First-principles data

CoBi3 in No. 14 by r2SCAN+rVV10 → total magnetic moment 0.00 μB per formula unit
ZrTeSe in No. 156 by hybrid DFT (HSE06) → total magnetic moment 0.00 μB per formula unit
TiOHCl in No. 25 by DFT (LDA) → total magnetic moment 0.21 μB per formula unit
TlCrRuO6 in No. 149 by DFT (r2SCAN) → total magnetic moment 0.00 μB per formula unit